Computed values

BaZrSn2O7 in C2, #5
functional: SevenNet-0 (machine-learned potential)
unit cell volume: 373.8 Å³
number of atoms in the cell: 22

In3C2 in P4/mmm, #123
functional: r2SCAN
volume of the conventional unit cell (5 atoms): 120.8 Å³

ZnAg in Fd-3m, #227
functional: HSE06
volume of the unit cell: 520.9 Å³
number of formula units Z: 16

α-GeTe in R3m, #160
functional: PET-OMat-S (machine-learned potential)
volume of the conventional unit cell (hexagonal axes): 170.1 Å³
number of atoms in the cell: 6

La3Zn9Ga2 in Immm, #71
functional: r2SCAN
volume of the unit cell (Z = 2): 549.1 Å³

Rb2NaCeF6 in Fm-3m, #225
functional: r2SCAN+U
cell volume: 740.0 Å³
number of formula units Z: 4

Mg3MoP4 in Pmn21, #31
functional: PBEsol
cell volume V (16 atoms): 374.2 Å³

Cu3Au-type Pt3Mn
functional: PBE
cell volume: 60.53 Å³
number of formula units Z: 1

Cu2TlInSe4 in I-4, #82
functional: PET-OMAD-S (machine-learned potential)
volume of the unit cell (Z = 2): 393.6 Å³

TaGeP in P4/nmm
functional: HSE03
unit cell volume: 94.87 Å³
number of atoms in the cell: 6

Y4ZrIr2Si in I4/mcm
functional: PBEsol
unit cell volume (32 atoms): 731.5 Å³

Cd3ZnSTe3 in R3m, #160
functional: r2SCAN
volume of the conventional unit cell (hexagonal axes): 743.2 Å³
number of formula units Z: 3

Ga4SbAsBi2 in I-4, #82
functional: r2SCAN
unit-cell volume: 458.4 Å³
number of formula units Z: 2

MgTaF6 in C2/m, #12
functional: r2SCAN
cell volume V: 232.2 Å³
number of atoms in the cell: 16

Ca3WO6 in P21/c
functional: HSE06
unit cell volume (20 atoms): 257.2 Å³

CsRbO in R-3m, #166
functional: r2SCAN
unit cell volume (hexagonal axes): 549.4 Å³
number of formula units Z: 6